Simulation summary

| formula | symmetry | case | experiment | method | remark | result |
|---|---|---|---|---|---|---|
| inverse spinel Al2NiO4 | Imma, No. 74 | - | Al2NiO4 (spinel, Fd-3m): density 4.5 g/cm³ (X-ray density) | r2SCAN+U | - | hull distance 20 meV/atom; density 4.51 g/cc |
| MnNpO6H2 | P-1, No. 2 | - | - | r2SCAN+U | - | hull distance 100 meV/atom; density 5.97 g/cc |
| Cu4Y | I4/mmm, No. 139 | (001) surface, 6.7 Å film | - | LDA | - | near-Fermi-level density of states (DOS, window half-width ≈ 0.2 eV) 0.393 states/eV per atom |
| Sc2YIO8 | Cmmm, No. 65 | - | - | r2SCAN | - | electron effective mass for density of states calculations 0.84 m₀; electron effective density of states (Nc) at 300 K 1.9e+19 cm⁻³; energy separation to the next conduction band 2.74 eV; hole effective mass 1.1 m₀; density-of-states mass md* for holes 4.9 m₀; valence band effective density of states Nv at 300 K 2.7e+20 cm⁻³ |
| strontium-intercalated graphite (SrC6) | - | (0001) surface, terminated by a half-occupied layer of Sr over 6 C | - | r2SCAN | - | E_surf 0.6 J/m² |
| Cr5B3 (001)/SrBi2Ta2O9 (100) interface | - | - | - | r2SCAN+rVV10 | - | d_min (film–substrate) 1.92 angstrom; potential step due to the interface dipole 0.91 eV |
| NbYS4 | I41/a, No. 88 | - | - | PBEsol | - | CBM effective mass 1.14 m₀ |
| Zn4OS3 | P-43m, No. 215 | - | - | r2SCAN | - | elastic shear modulus 36.6 GPa; Young's modulus 96.8 GPa; Poisson's ratio ν 0.32; density 4.47 g/cc; B 91.1 GPa; universal elastic anisotropy index 0.84 |
| Hf4Se5S | C2/m, No. 12 | - | - | r2SCAN | - | bare Drude plasma energy 2.82 eV; minimum principal-axis bare plasma energy ħω_p,min 0.99 eV; lowest-energy plasmon 1.12 eV; width of the transparency window above the plasmon 0.04 eV; solar energy absorption of an opaque layer 55 %; daylight transmittance of a 10 nm film 27 % |
| Y5Ni2Pt | I4/mcm | - | - | r2SCAN | - | net spin magnetisation including spin-orbit coupling 0.94 μB per formula unit |
| defect chalcopyrite Ga2MnSe4 | - | - | - | r2SCAN+rVV10 | - | density 4.91 g/cc; ΔE vs. competing phases -10 meV/atom; cohesive energy per atom 3.68 eV atom⁻¹ |
| AlGa2BP4 | R3m, No. 160 | -2.25% biaxial strain in the (11-20) plane | - | PBEsol | - | lowest optical-branch frequency at the BZ center (negative for an imaginary mode) 65.08 cm^-1 |
| Ni2IrSi6 | I4/mmm, No. 139 | - | - | MACE-MPA-0 (machine-learned potential) | - | lowest optical-branch frequency at the BZ center (negative for an imaginary mode) 86.07 cm^-1 |
| Ge3Si5C8 | P3m1, No. 156 | - | - | r2SCAN | - | lowest optical-branch frequency at the BZ center (negative for an imaginary mode) 88.96 cm^-1; directionally averaged lattice thermal conductivity κL at 300 K 184.1 W/(m·K); κL (⊥ c, 300 K) 228.4 W/(m·K); κl,avg (300 K, no isotope scattering) 256.9 W/(m·K) |
| Ti16Ge8O47Se | P1 | no spin | - | HSE06 | - | calculated band gap 3.7 eV |
| antiperovskite SnBa3O | - | V_Sn⁰ defect, Sn-rich | - | r2SCAN+rVV10 | - | E_form 3.7 eV |
| InIr2Mg3 | Cmmm, No. 65 | - | - | r2SCAN | - | spectral extent of optical hyperbolicity 0.00 eV; average interband contribution to Im(ε) in the 800–2500 nm range 42 |
| MnInSn2S5 | P21 | - | - | r2SCAN+rVV10 | - | VB1–VB2 splitting in the spin channel of the VBM 0.36 eV |
| BaSb2Te4 | Cmcm | - | - | r2SCAN+rVV10 | - | Sb NQCC (absolute value) 72.1 MHz; highest nuclear quadrupole resonance frequency of antimony 21.5 MHz |
| VTa5 | Cmmm, No. 65 | - | - | r2SCAN | - | formation energy per atom 0.0 eV atom⁻¹ |
| Be3Cs4O5 | C2/c, No. 15 | - | - | r2SCAN | - | ΔE(VB1–VB2) 0.00 eV |
| Ca4FeGa3O10 | P21/c | - | - | r2SCAN+U | - | closest Ga–O contact distance 1.82 angstrom; closest Fe–O contact distance 1.97 angstrom; closest Ca–O contact distance 2.30 angstrom |
| AlNi3Cu2K2O12 | C2/m, No. 12 | - | - | r2SCAN | - | density 3.79 g/cc; ΔE vs. competing phases 43 meV/atom; cohesive energy per atom 4.34 eV atom⁻¹; N(EF) 0.19 per eV per atom |
| La2AgAlS5 | Cmc21 | - | - | r2SCAN | - | hull distance 48 meV/atom; cohesive energy per atom 5.00 eV atom⁻¹; density 4.78 g/cc |
| FeCoSbO6 | P-31c, No. 163 | - | - | r2SCAN+U | - | zz component of the Co electric-field-gradient tensor in its principal axis system 12.9 ×10²¹ V/m²; Co-site field-gradient asymmetry parameter 0.00; Co NQCC (absolute value) 131 MHz; highest nuclear quadrupole resonance frequency of cobalt 28.0 MHz; zz component of the Fe electric-field-gradient tensor in its principal axis system -1.40 ×10²¹ V/m²; Fe-site field-gradient asymmetry parameter 0.00 |
| Au2IrSc8 | C2/m, No. 12 | - | - | r2SCAN | - | closest Sc–Ir contact distance 2.69 angstrom; closest Sc–Au contact distance 2.70 angstrom |
| Au2RhLa5 | Pbam, No. 55 | - | - | r2SCAN | - | Im ε_inter at ħω = 0.5 eV 103; Im ε_inter at ħω = 0.75 eV 64; Im ε_inter at ħω = 1 eV 38; Im ε_inter at ħω = 1.25 eV 27; Im ε_inter at ħω = 1.5 eV 24; Im ε_inter at ħω = 2 eV 15 |
| Pu2H2Br3Cl | P3m1, No. 156 | - | - | r2SCAN+rVV10 | - | number of electrons in occupied 6d states per Pu atom 2.0; number of electrons in occupied 5f states per Pu atom 5.3; barycentre of the filled part of the Pu 5f band referenced to the valence band edge Ev -0.87 eV; number of electrons in occupied 1s states per H atom 1.0; barycentre of the filled part of the H 1s band referenced to the valence band edge Ev -3.56 eV; number of electrons in occupied 4p states per Br atom 5.2 |
| MoTlLiF6 | P312, No. 149 | - | - | r2SCAN | - | magnetic moment 0.2 μB/atom |
| LaAlGe2O7 | P21/c | - | - | r2SCAN | - | calculated band gap 4.2 eV |
| AlGeP | P3m1, No. 156 | Se_P defect, site 1b at 1/3 2/3 0.08 | - | r2SCAN with HSE06 band edges | further charges may be stable | trap level Et − Ev (1+/0) 1.25 eV; trap depth Ec − Et (1+/0) 0.04 eV |
| SrSnWO6 | P312 | - | - | r2SCAN | - | formation energy per atom -2.4 eV atom⁻¹ |